DFT results

| Crystal | Space group | Case | Theory | Remark | Result |
|---|---|---|---|---|---|
| Mg₃CdTe₄ | P-43m | F_Te | r²SCAN+rVV10 with HSE06 band edges | - | (+/-) thermodynamic transition level above the valence band edge 1.81 eV; (+/-) thermodynamic transition level below the conduction band edge 0.95 eV |
| Sc₃Pt₄Sn₄ | Immm | - | r2SCAN | - | product of resistivity and electron mean free path along the least favourable axis 49.2 ×10⁻¹⁶ Ω m² |
| beryllium contact to zinc selenide (001) | - | - | r²SCAN with HSE06 band edges | this method failed a lab check: a barrier's change between two contacts on one III–V crystal; this method failed a lab check: a barrier's change between two nitrides or other such compounds on Si or Ge | n-type Schottky barrier height 0.875 eV; p-type Schottky barrier height 1.42 eV |
| YSbO₃ | R3m | - | PBEsol | - | E_f -2.50 eV per atom |